* HoScO3 [Pnma]: DFT (r2SCAN) rms displacement along one axis at 298 K (Ho) 0.072 Å, rms displacement along one axis at 298 K (Sc) 0.063 Å, rms displacement along one axis at 298 K (O) 0.083 Å